Computed values

Crystal & Space group & Functional & Result \\
\hline
Zr₃Ti₃GaBi₂ & P6̄2m & r²SCAN & cell volume (Z = 1) 186.7 Å³ \\
Ca3Y2Hf7Al2Te5 & I4/mmm & GGA-PBEsol & cell volume (76 atoms) 1871 Å³; volume per atom 24.62 Å³ \\